crystal, space group, functional, remark, result, experiment
AgUS3, "C2/m, #12", r2SCAN, -, crystallographic density D_x 5.91 g/cm^3; decomposition energy (negative if stable) 8 meV atom⁻¹; E_coh 4.59 eV/atom, -
TiV, "Pm-3m, #221", PBEsol, -, crystallographic density D_x 5.48 g/cm^3; decomposition energy (negative if stable) 115 meV atom⁻¹; N(E_F) 1.63 per eV per atom, -
tiemannite (HgSe), -, r2SCAN+rVV10, -, crystallographic density D_x 8.00 g/cm^3; decomposition energy (negative if stable) 24 meV atom⁻¹; E_coh 1.95 eV/atom; N(E_F) 0.01 per eV per atom, "density 8.266 g/cm³ (tiemannite), cohesive energy 1.82 eV per atom (298 K)"
NdRh2Al10, "Cmcm, #63", r2SCAN, -, crystallographic density D_x 4.86 g/cm^3; decomposition energy (negative if stable) -30 meV atom⁻¹; N(E_F) 0.28 per eV per atom, -
non-crystalline Ti0.88La0.12O1.94, -, r2SCAN+rVV10, a learned potential made the glass, mass density ρ_m 4.26 g/cm^3, -
NdFe10Si2, Immm, r2SCAN, -, crystallographic density D_x 7.32 g/cm^3; decomposition energy (negative if stable) 63 meV atom⁻¹; N(E_F) 0.57 per eV per atom, -
non-crystalline In0.8Al0.13Zn0.07O1.465, -, r2SCAN+rVV10, a learned potential made the glass, mass density ρ_m 6.50 g/cm^3, -
Co8Ge, I4/mmm, r2SCAN, -, crystallographic density D_x 9.00 g/cm^3; decomposition energy (negative if stable) 48 meV atom⁻¹; E_coh 4.61 eV/atom; N(E_F) 0.63 per eV per atom, -
W2ReC3, "P63/mmc, #194", r2SCAN, -, crystallographic density D_x 15.90 g/cm^3; decomposition energy (negative if stable) 113 meV atom⁻¹; E_coh 7.75 eV/atom; N(E_F) 0.18 per eV per atom, -
Zn7BeTeSe7, "P3m1, #156", r2SCAN, -, crystallographic density D_x 5.22 g/cm^3; decomposition energy (negative if stable) 40 meV atom⁻¹; E_coh 2.92 eV/atom, -
SrAg3O4, "Pm-3n, #223", r2SCAN, -, crystallographic density D_x 7.09 g/cm^3; decomposition energy (negative if stable) -4 meV atom⁻¹; E_coh 3.70 eV/atom; N(E_F) 0.36 per eV per atom, -
non-crystalline As0.28Se0.21S0.51, -, r2SCAN+rVV10, a learned potential made the glass, mass density ρ_m 3.25 g/cm^3, -
SrRu2O6, "P-31m, #162", r2SCAN, -, crystallographic density D_x 5.17 g/cm^3; decomposition energy (negative if stable) -46 meV atom⁻¹; E_coh 5.16 eV/atom, -
Zr2Zn, "I4/mmm, #139", PBEsol, -, crystallographic density D_x 6.97 g/cm^3; decomposition energy (negative if stable) 27 meV atom⁻¹; N(E_F) 1.17 per eV per atom, -
Nb2Ga, "I4/mmm, #139", r2SCAN, -, crystallographic density D_x 8.252 g/cm^3; mean nearest-neighbour (NN) spacing 2.822 Å; lattice parameter along the a axis 3.438 Å; lattice constant c 8.700 Å; average Ga-site bond length (10 nearest neighbors) 2.841 Å, -
"amorphous Al–Sr–O (33 at.% Al, 8.8 at.% Sr and 58.2 at.% O)", -, r2SCAN+rVV10, a learned potential made the glass, dens. 3.374 g/cm^3; Young's modulus of elasticity 107.794 GPa; mean coordination of the cations 4.828; average nearest-neighbor bond length 2.035 Å; E_form -3.247 eV/atom, -